First-principles data

Compound & Space group & Case & Method & Result \\
\hline
MgZnSnF$_6$ & P312, no. 149 & (10$\bar{1}$0) face, top layer SnF$_2$, then Mg, from the bulk band edges & r2SCAN meta-GGA & surface electron affinity (EA) 2.43 eV \\
W3Pt2Ni & P4/mmm & - & DFT-LDA & softest optical mode frequency at q = 0 (negative if unstable) 80.68 cm⁻¹ \\